Simulation summary

Task: estimate the DFT-r2SCAN result for Ac₁₂Ni₂Sn₃ [No. 139].
Answer: volume of the conventional unit cell 1253 Å³ and number of formula units Z 2

Task: estimate the DFT-PBEsol result for Nb₂TaCN₂ [No. 107].
Answer: unit cell volume 128.4 Å³ and number of formula units Z 2

Q: What does DFT-PBE give for MgCd4Te5 [Imm2]?
A: The conventional cell volume (20 atoms) is 717.5 Å³.

Q: What does PET-OMAD-S (machine-learned potential) give for Nb5MoC3B3 [P3m1]?
A: The unit cell volume is 135.5 Å³ and the number of atoms in the cell is 12.

Task: estimate the r2SCAN+rVV10 result for Cs₂SnTe₃ [No. 64].
Answer: conventional cell volume (Z = 8) 2045 Å³

Task: estimate the mBEEF result for CaRu₂SiP [No. 107].
Answer: cell volume V 162.0 Å³, number of atoms in the cell 10 and volume per atom 16.20 Å³

Q: What does r2SCAN+U+rVV10 give for Sr₂MnSbO₆ [No. 87]?
A: The volume of the unit cell (20 atoms) is 247.4 Å³.

Q: What does DFT-PBE give for AlTaO₄ [No. 65]?
A: The unit-cell volume (12 atoms) is 126.1 Å³ and the volume per atom is 10.51 Å³.

Q: What does GFN1-xTB (tight binding) give for PbSi₅Ge₆ [No. 5]?
A: The unit cell volume is 585.3 Å³ and the number of atoms in the cell is 24.

Task: estimate the PET-OMat-S+D3(BJ) (machine-learned potential) result for ZrSnO4 [Cmmm].
Answer: cell volume 152.4 Å³ and number of formula units Z 2

Task: estimate the PET-OMAD-S (machine-learned potential) result for PtAgIr₃ [No. 160].
Answer: volume of the conventional unit cell (hexagonal axes, 15 atoms) 220.1 Å³

Task: estimate the r2SCAN+U result for LiCoFeO₃ [No. 12].
Answer: cell volume V 220.8 Å³, number of formula units Z 4 and volume per atom 9.200 Å³

Task: estimate the DFT-r2SCAN result for Be₂SiON₂ [No. 26].
Answer: cell volume (Z = 12) 565.9 Å³

Task: estimate the DFT-PBE result for Sr₂InTaO₆ [No. 123].
Answer: volume of the conventional unit cell (10 atoms) 141.4 Å³

Q: What does DFT-r2SCAN give for V₂Pt₃Zn [No. 123]?
A: The cell volume is 84.40 Å³, the number of atoms in the cell is 6 and the volume per atom is 14.07 Å³.

Task: estimate the HSEsol+SOC result for TiHfCN [No. 99].
Answer: volume of the unit cell (Z = 2) 85.91 Å³ and volume per atom 10.74 Å³

Q: What does r2SCANh give for BaMn₂As₂ [No. 139]?
A: The cell volume V is 239.1 Å³ and the number of atoms in the cell is 10.

Q: What does DFT-r2SCAN give for NaTaTeO₆ [No. 163]?
A: The conventional cell volume (18 atoms) is 243.2 Å³.

Q: What does DFT-PBEsol give for Cd2SeTe [R3m]?
A: The cell volume (hexagonal axes, 12 atoms) is 374.0 Å³.

Q: What does PET-MAD-S 1.6 (machine-learned potential) give for ZnSiN₂ [No. 156]?
A: The volume of the conventional unit cell (Z = 1) is 41.73 Å³ and the volume per atom is 10.43 Å³.

Task: estimate the BLYP result for NaI [No. 225].
Answer: unit cell volume (8 atoms) 295.8 Å³

Task: estimate the DFT-r2SCAN result for Hg₂Re₃O₁₂ [No. 147].
Answer: cell volume V (Z = 2) 765.0 Å³

Task: estimate the SevenNet-l3i5 (machine-learned potential) result for SrCaZr₂O₆ [No. 123].
Answer: cell volume 146.1 Å³ and number of formula units Z 1

Q: What does DFT-r2SCAN give for CuMg₃₀NbO₃₂ [No. 123]?
A: The cell volume V is 604.8 Å³, the number of formula units Z is 1 and the volume per atom is 9.450 Å³.